TiW5AlCu (Pmm2) / GGA-PBEsol / unit cell volume (8 atoms): 119.5 Å³ / volume per atom: 14.93 Å³
CrSiAsO (P4/nmm) / r²SCAN / volume of the unit cell: 143.0 Å³ / number of atoms in the cell: 8
BaPd3Si2 (P6/mmm) / r²SCAN / unit cell volume (6 atoms): 112.8 Å³
BaSr5Ni2O8 (C2) / rigid-ion Morse (force field) / unit cell volume: 529.3 Å³ / number of atoms in the cell: 32
CaPdGa2Sn (I4mm) / GGA-PBEsol / cell volume (Z = 2): 207.6 Å³ / volume per atom: 20.76 Å³
Sc2(CO3)3 (I2_13) / r²SCAN / unit cell volume: 682.6 Å³ / number of formula units Z: 4
Cu7Ga (Fm-3m) / r²SCAN / unit cell volume: 376.0 Å³ / number of atoms in the cell: 32
Mg2Zn4Se5Te (P3m1) / HSE / conventional cell volume: 303.0 Å³ / number of formula units Z: 1
AlB3P4 (Cm) / GGA-PBEsol / unit cell volume: 217.0 Å³ / number of formula units Z: 2
Cu3MnO5 (P-1) / r²SCAN / volume of the unit cell: 182.7 Å³ / number of atoms in the cell: 18 / volume per atom: 10.15 Å³
Zn (R-3m) / SevenNet-l3i5 (machine-learned potential) / unit cell volume (hexagonal axes, 3 atoms): 45.43 Å³ / volume per atom: 15.14 Å³
Ta3SeI7 (P63mc) / rev-vdW-DF2 / unit-cell volume (Z = 2): 675.8 Å³
HfMn6Si6 (P6/mmm) / GGA-PBE / unit cell volume: 167.2 Å³ / number of atoms in the cell: 13 / volume per atom: 12.86 Å³
Mn2GeSe4 (I-42m) / SevenNet-0 (machine-learned potential) (remark: not the ground state) / unit-cell volume: 381.3 Å³ / number of formula units Z: 2
Sn4AsTe3 (P4/mmm) / r²SCAN+rVV10 / conventional cell volume: 235.8 Å³ / number of atoms in the cell: 8
Ti3SbH (P63/mmc) / r²SCAN / unit cell volume: 143.4 Å³ / number of formula units Z: 2